Calculated properties

[r²SCAN] NaCu3Mn4O12 (No. 204) (remark: the crystal is unstable): O2 release energy = -0.84 eV per molecule